* strontium copper cadmium oxide (Sr₉Cu₂Cd₄O₁₄) (C2/m): DFT-HSE06 unit-cell volume (58 atoms) 986.6 Å³, volume per atom 17.01 Å³
* NaPr₉Si₆O₂₄S₂ (P3): DFT-r2SCAN unit-cell volume 586.7 Å³, number of atoms in the cell 42
* AuAlI₄Br₂ (I4/mcm): r2SCAN+rVV10 unit-cell volume (Z = 4) 1037 Å³
* scandium hafnium tantalum nitride (Sc₂Hf₄TaN₈) (I4/mmm): DFT-r2SCAN unit-cell volume (Z = 2) 359.1 Å³, volume per atom 11.97 Å³